Simulation summary

| crystal | symmetry | case | method | energy relative to the unstrained cell [meV/atom] | mean in-plane stress, positive in tension [GPa] |
|---|---|---|---|---|---|
| MoSbBi | I4/mmm | (001) in-plane biaxial strain of +1.5% | rVV10 | 3.552 | 1.475 |